Calculated properties

Crystal  Symmetry  Functional  Remark  Result
Ba2GeO4  P2_1/c, #14  r2SCAN  -  unit-cell volume 477.1 Å³; number of atoms in the cell 28
ZrO2  Pca21  HSE06  -  cell volume 135.5 Å³; number of atoms in the cell 12
AlCo2Ga  Fm-3m  HISS  -  cell volume V (16 atoms) 176.4 Å³
HfV3CN3  P4/mmm, #123  r2SCAN  -  cell volume (Z = 1) 79.11 Å³
barium copper scandium oxide Ba2CuScO4  P4/mmm, #123  r2SCAN+U  -  cell volume 136.0 Å³; number of atoms in the cell 8
CaLuZn  I4mm  PBEsol  -  unit-cell volume (Z = 2) 154.4 Å³
ZrTiO4  P-4m2  MACE-MPA-0 (machine-learned potential)  -  conventional cell volume 66.38 Å³; number of atoms in the cell 6; volume per atom 11.06 Å³
CuHgBrI  P3m1, #156  PBEsol  -  unit cell volume (Z = 1) 122.9 Å³; volume per atom 30.72 Å³
Ba2MgUO6  Fm-3m  r2SCAN+U  -  unit cell volume (Z = 4) 591.2 Å³
magnesium copper germanide MgCuGe  P4/nmm, #129  r2SCAN  -  unit cell volume 97.86 Å³; number of formula units Z 2
terbium nickel arsenide Tb2Ni12As7  P-6, #174  PBE  -  volume of the unit cell (Z = 1) 290.8 Å³
zinc nickel oxide ZnNi2O4  I4_1/a, #88  r2SCAN+U  -  cell volume V 275.2 Å³; number of atoms in the cell 28
VY2AsO8  I-4m2, #119  MS2  -  conventional cell volume 319.4 Å³; number of atoms in the cell 24
Ac4OsCI2  P-3m1  r2SCAN  -  unit cell volume 267.8 Å³; number of atoms in the cell 8; volume per atom 33.48 Å³
potassium palladium telluride K2PdTe2  Immm, #71  r2SCAN+rVV10  -  conventional cell volume (Z = 2) 319.1 Å³
titanium ruthenium nickel silicide Ti2RuNiSi2  P2_1/m, #11  PBE  -  volume of the conventional unit cell (Z = 2) 167.2 Å³
AlInCO  P6_3mc, #186  MACE-MPA-0 (machine-learned potential)  -  volume of the unit cell (8 atoms) 104.2 Å³; volume per atom 13.03 Å³
Sc3Se4  C2/m  r2SCAN  -  cell volume V (Z = 2) 321.0 Å³
BaPtNiAl5  Imm2  SevenNet-0 (machine-learned potential)  -  conventional cell volume (Z = 2) 313.2 Å³; volume per atom 19.58 Å³
Sr2GeO4  P2_1/m, #11  AM05  -  cell volume V (Z = 2) 222.3 Å³
beryllium iridium zinc oxide Be2IrZnO6  R-3, #148  PBEsol  doubtful  unit cell volume (hexagonal axes) 279.9 Å³; number of formula units Z 3
YCu2O4  I41/a  r2SCAN  -  unit cell volume (Z = 4) 304.2 Å³
Pt-Ni-Al compound Pt3Ni3Al2  Pmmm, #47  PBE  -  unit cell volume 106.1 Å³; number of formula units Z 1
wolframite-type ScNbO4  P2/c  r2SCAN  -  unit cell volume 139.6 Å³; number of formula units Z 2
C10H16Cl2N4O3  P-1  r2SCAN+rVV10  -  cell volume 682.5 Å³; number of atoms in the cell 70; volume per atom 9.750 Å³
Sb4As2Se3  C2/m, #12  optB86b-vdW  -  cell volume 494.3 Å³; number of formula units Z 2; volume per atom 27.46 Å³
zirconium niobium nitride ZrNbN2  P-6m2, #187  PBE  -  unit-cell volume 45.43 Å³; number of atoms in the cell 4; volume per atom 11.36 Å³
yttrium copper phosphide YCu4P2  P4_2/mnm, #136  r2SCAN  -  unit cell volume (14 atoms) 196.5 Å³
potassium calcium bromide K2CaBr4  C2/m, #12  PBEsol  -  volume of the conventional unit cell 459.3 Å³; number of atoms in the cell 14; volume per atom 32.81 Å³
MoOBr4  I4, #79  LDA  -  unit cell volume 269.8 Å³; number of atoms in the cell 12
aluminum indium gallium antimonide Al2InGa3Sb6  Cm, #8  r2SCAN  -  unit-cell volume (Z = 2) 721.2 Å³
Y4Cu2O7  C2/m  r2SCAN+U  -  volume of the unit cell 789.4 Å³; number of formula units Z 4